## Ga4Al2AsSb5 (space group C2), -1% biaxial strain in the (001) plane
r2SCAN results
hole eff. mass (directional harmonic avg.): 0.151 mₑ
elastic strain energy: 2.035 meV per atom
average in-plane normal stress (+ tensile, − compressive): -1.139 GPa

## Ag₂GeS₃ (space group P2₁/c)
PBEsol results
remark: doubtful
hole eff. mass (directional harmonic avg.): 0.644 mₑ

## potassium lithium hafnium telluride K₂Li₂HfTe₄ (space group C222)
r2SCAN results
hole eff. mass (directional harmonic avg.): 0.675 mₑ

## C₈H₆Se₂ (space group P2₁/c), external pressure of 4 GPa
GLLB-SC results
hole eff. mass (directional harmonic avg.): 1.924 mₑ